Simulation summary

Formula  Symmetry  Functional  Remark  Result
La₄Ag₃Au₂  No. 164  r²SCAN  -  unit cell volume 232.7 Å³; number of formula units Z 1
V  No. 229  PBEsol  -  volume of the conventional unit cell (2 atoms) 25.88 Å³; volume per atom 12.94 Å³
Rh₂Pt₃  No. 139  r²SCAN  -  volume of the unit cell 146.6 Å³; number of formula units Z 2
GaNbO₂  No. 194  r²SCAN  -  unit cell volume 97.28 Å³; number of atoms in the cell 8; volume per atom 12.16 Å³
Hg  No. 191  PET-OMAD-S (machine-learned potential)  doubtful: it relaxed to a cell whose proportions differ from the given one's by over 8%  unit cell volume (3 atoms) 71.63 Å³; volume per atom 23.88 Å³
ordered BeSe₀.₂S₀.₈  No. 119  r²SCAN  -  volume of the unit cell 300.2 Å³; number of atoms in the cell 20; volume per atom 15.01 Å³
Bi2ScFeO6  R3  PBEsol  -  unit cell volume (hexagonal axes) 388.1 Å³; number of atoms in the cell 30
Ir₇In  No. 225  rMS-RPBEl  -  conventional cell volume (32 atoms) 465.7 Å³; volume per atom 14.55 Å³
EuFeO₃  No. 62  PET-OMat-S (machine-learned potential)  not the ground state  volume of the unit cell 240.8 Å³; number of formula units Z 4; volume per atom 12.04 Å³
AuCu3-type ScIn3  Pm-3m  r²SCAN  -  volume of the unit cell 90.87 Å³; number of atoms in the cell 4; volume per atom 22.72 Å³
MgGeAsP  No. 24  PET-OMAD-S (machine-learned potential)  -  cell volume (Z = 4) 371.3 Å³
Mo11N16  R-3m  r²SCAN  -  unit-cell volume (hexagonal axes, Z = 3) 806.8 Å³